compound  space group  functional  result
hafnium titanium selenide HfTiSe4  Cmmm  PET-MAD-S 1.6 (machine-learned potential)  cell volume V 290.5 Å³; number of formula units Z 2; volume per atom 24.21 Å³
ordered LiIn0.5Ga0.5SeTe  C2  PET-OMat-S (machine-learned potential)  cell volume V (16 atoms) 460.3 Å³
francium tin hydride Fr2SnH6  P-3m1  DFT (PBEsol)  cell volume V (Z = 1) 160.6 Å³
strontium cadmium chromium oxide SrCdCr2O8  I-4m2  DFT (PBEsol)  cell volume V 337.0 Å³; number of atoms in the cell 24
CaBaSeTe  P2_1/m  PET-OMAD-S (machine-learned potential)  cell volume V 264.0 Å³; number of formula units Z 2
Li8BaZn  R-3m  DFT (r2SCAN)  cell volume V (hexagonal axes) 729.6 Å³; number of atoms in the cell 30; volume per atom 24.32 Å³
TiPd2Mg intermetallic  P4/mmm  DFT (PBE)  cell volume V (4 atoms) 65.33 Å³; volume per atom 16.33 Å³
wurtzite SiC  -  DFT (PBEsol)  cell volume V 41.43 Å³; number of formula units Z 2
titanium gallium oxide Ti6GaO  R-3  MACE-MPA-0 (machine-learned potential)  cell volume V (hexagonal axes) 362.2 Å³; number of atoms in the cell 24
SmRh2  Fd-3m  optB86b-vdW  cell volume V (24 atoms) 429.8 Å³
C10H6N2O4  P-1  r2SCAN+D3(BJ)  cell volume V (44 atoms) 437.8 Å³; volume per atom 9.950 Å³
barium sulfide Ba2S3  I4_1md  HSEsol  cell volume V 556.2 Å³; number of atoms in the cell 20
lanthanum gallium nitride La3GaN  Pm-3m  DFT (r2SCAN)  cell volume V (5 atoms) 130.3 Å³
Zr3TiCo3 intermetallic  C2/m  DFT (r2SCAN)  cell volume V (Z = 4) 459.5 Å³; volume per atom 16.41 Å³
Be2CuP2N5  C2  DFT (r2SCAN)  cell volume V (20 atoms) 170.4 Å³
ordered Sc0.6In0.4N  R-3m  PET-OMat-S (machine-learned potential)  cell volume V (hexagonal axes, 30 atoms) 363.8 Å³
1T-FeI2  -  rev-vdW-DF2  cell volume V (3 atoms) 90.42 Å³
V6CuP  P3  DFT (PBEsol)  cell volume V (Z = 3) 295.2 Å³; volume per atom 12.30 Å³
monoclinic VInO4  C2/m  DFT (PBEsol)  cell volume V 663.0 Å³; number of formula units Z 8
TiGeO4  Cm  optPBE-vdW  cell volume V 283.6 Å³; number of atoms in the cell 24; volume per atom 11.82 Å³
SnLa4PTe2  P2/m  SevenNet-0 (machine-learned potential)  cell volume V 266.1 Å³; number of atoms in the cell 8
vanadium gold aluminum carbide V4AuAlC2  P-6m2  DFT (PBEsol)  cell volume V (Z = 1) 95.26 Å³
Pb5SnSeTe2S3  Pm  hybrid DFT (HSE06)  cell volume V (Z = 1) 370.3 Å³
V5Pd intermetallic  P4/mmm  DFT (r2SCAN)  cell volume V 81.03 Å³; number of formula units Z 1
Ti2NbCo3 intermetallic  Imma  DFT (r2SCAN)  cell volume V 330.7 Å³; number of formula units Z 4; volume per atom 13.78 Å³
Nb2MoAu intermetallic  Fm-3m  r2SCAN-L  cell volume V (16 atoms) 279.7 Å³
barium platinum boride BaPt4B  Pnma  DFT (r2SCAN)  cell volume V 420.2 Å³; number of formula units Z 4
lead mercury chromium oxide Pb2HgCrO6  P-1  r2SCAN+rVV10  cell volume V (Z = 2) 327.0 Å³
rubidium praseodymium selenide RbPrSe2  R-3m  DFT (PBE)  cell volume V (hexagonal axes) 406.2 Å³; number of formula units Z 3
Hf5CN4  I4/m  MACE-MPA-0 (machine-learned potential)  cell volume V (20 atoms) 235.0 Å³
magnesium indium telluride MgIn2Te4  I-4  r2SCAN+rVV10  cell volume V 492.5 Å³; number of atoms in the cell 14; volume per atom 35.18 Å³
MnCo2Al4 intermetallic  R-3m  DFT (r2SCAN)  cell volume V (hexagonal axes, 21 atoms) 277.8 Å³